{"formula": "yttrium zirconium nitride YZr₂N₃", "sg": "P3̄m1", "xc": "HSE", "volume of the unit cell (Z = 1) [Å³]": 75.56}
{"formula": "Sr₂NiPdIn₂ intermetallic", "sg": "Pmn2₁", "xc": "SevenNet-l3i5 (machine-learned potential)", "volume of the unit cell (12 atoms) [Å³]": 298.2, "volume per atom [Å³]": 24.85}
{"formula": "LiRuSn4", "sg": "I4/mcm", "xc": "r²SCAN", "unit cell volume (Z = 4) [Å³]": 496.3, "volume per atom [Å³]": 20.68}
{"formula": "iron telluride FeTe", "sg": "P6₃/mmc", "xc": "r²SCAN", "volume of the conventional unit cell (4 atoms) [Å³]": 80.07}
{"formula": "TaMoFe4", "sg": "P-3m1", "xc": "GGA-PBEsol", "remark": "doubtful", "conventional cell volume [Å³]": 144.4, "number of formula units Z": 2}
{"formula": "Rh2O3(II)-type Ga₂O₃", "xc": "r²SCAN", "volume of the conventional unit cell [Å³]": 187.6, "number of atoms in the cell": 20}
{"formula": "Al5InN6", "sg": "P4/mmm", "xc": "GGA-PBEsol", "cell volume (Z = 1) [Å³]": 110.0}
{"formula": "Mg3Pt4Ge4", "sg": "Immm", "xc": "r²SCAN", "unit cell volume (22 atoms) [Å³]": 380.6}
{"formula": "ordered Ta₁.₅Nb₀.₅S₅", "sg": "Pmm2", "xc": "r²SCAN", "unit cell volume (14 atoms) [Å³]": 316.5, "volume per atom [Å³]": 22.61}
{"formula": "titanium selenide TiSe₃", "sg": "Cmcm", "xc": "GFN1-xTB (tight binding)", "volume of the unit cell [Å³]": 297.7, "number of formula units Z": 4, "volume per atom [Å³]": 18.61}
{"formula": "Lu2CdO4", "sg": "Fd-3m", "xc": "r²SCAN", "conventional cell volume [Å³]": 818.7, "number of formula units Z": 8}
{"formula": "CsHg2TlTe4", "sg": "I222", "xc": "HSE", "volume of the unit cell (16 atoms) [Å³]": 694.6, "volume per atom [Å³]": 43.41}
{"formula": "Hf2SSe3", "sg": "Pm", "xc": "r2SCAN+D3(BJ)", "cell volume V [Å³]": 147.4, "number of formula units Z": 1, "volume per atom [Å³]": 24.56}
{"formula": "CaAu₂In intermetallic", "sg": "I4/mmm", "xc": "GGA-PBEsol", "unit cell volume (8 atoms) [Å³]": 164.9}
{"formula": "ZnAl₃ON₃", "sg": "P3m1", "xc": "r²SCAN", "unit cell volume [Å³]": 85.36, "number of atoms in the cell": 8}
{"formula": "Sc2InAlC", "sg": "P4/mmm", "xc": "PET-OMAD-S (machine-learned potential)", "unit cell volume [Å³]": 83.37, "number of formula units Z": 1, "volume per atom [Å³]": 16.67}
{"formula": "TaH2", "sg": "Fm-3m", "xc": "r²SCAN", "unit cell volume (12 atoms) [Å³]": 91.80, "volume per atom [Å³]": 7.650}
{"formula": "gallium phosphide GaP", "sg": "R3̄m", "xc": "r²SCAN", "unit-cell volume (hexagonal axes) [Å³]": 243.8, "number of formula units Z": 6}
{"formula": "ordered PbZr₀.₅Ti₀.₅O₃", "sg": "R3m", "xc": "SevenNet-0 (machine-learned potential)", "unit cell volume (hexagonal axes) [Å³]": 419.9, "number of atoms in the cell": 30}
{"formula": "SrTi₆Rh₄ intermetallic", "sg": "P4/nmm", "xc": "r²SCAN", "cell volume V [Å³]": 395.6, "number of atoms in the cell": 22, "volume per atom [Å³]": 17.98}
{"formula": "FeCo₂Ni₂ intermetallic", "sg": "P1̄", "xc": "GGA-PBEsol", "unit cell volume (5 atoms) [Å³]": 52.65}
{"formula": "hafnium niobium carbide Hf₂Nb₂C₃", "sg": "C2/m", "xc": "r²SCAN", "cell volume V [Å³]": 187.4, "number of atoms in the cell": 14, "volume per atom [Å³]": 13.39}
{"formula": "AlB₅N₆", "sg": "P6̄2m", "xc": "PET-OMAD-S+D3(BJ) (machine-learned potential)", "unit cell volume (12 atoms) [Å³]": 110.6, "volume per atom [Å³]": 9.220}
{"formula": "Cu2CdGeS4", "sg": "I-42m", "xc": "GGA-PBEsol", "unit cell volume (16 atoms) [Å³]": 311.4}